DFT results

[PET-OMAD-S (machine-learned potential)] BaSrPb6 (Fm-3m): conventional cell volume = 996.6 Å³, number of formula units Z = 4
[PBEsol] hexagonal close-packed Ni: conventional cell volume (2 atoms) = 20.81 Å³
[r2SCAN+rVV10] WMoTe3Se (P3m1): conventional cell volume = 291.8 Å³, number of atoms in the cell = 12
[r2SCAN] La2AlSn2 (C2/m): conventional cell volume = 589.0 Å³, number of formula units Z = 4